Computed values

[r2SCAN meta-GGA] Bi1 O6 Ra2 Ta1 (R-3, no. 148): conventional cell volume (hexagonal axes, Z = 3) = 489.6 Å³
[LAK] half-Heusler TiPtSn (F-43m): conventional cell volume = 244.9 Å³, number of formula units Z = 4
[rSCAN] Au1 Cu1 (Pm-3m, no. 221): conventional cell volume = 29.36 Å³, number of formula units Z = 1
[SevenNet-l3i5 (machine-learned potential)] LiLuZn (P-62m): conventional cell volume (Z = 3) = 180.8 Å³, volume per atom = 20.09 Å³
[Buckingham (force field)] TiO2 (titanium(IV) oxide) (P3_221, no. 154): conventional cell volume (9 atoms) = 192.6 Å³
[GGA-PBE] CuPt-ordered GaAlAs2: conventional cell volume (hexagonal axes) = 286.2 Å³, number of formula units Z = 3
[r²SCAN+rVV10] As2 Ba3 Sb2 (Fdd2, no. 43): conventional cell volume (56 atoms) = 2045 Å³
[PET-MAD-S 1.6 (machine-learned potential)] Na3ScF6 (sodium hexafluoroscandate) (Fm-3m, no. 225): conventional cell volume (40 atoms) = 567.9 Å³, volume per atom = 14.20 Å³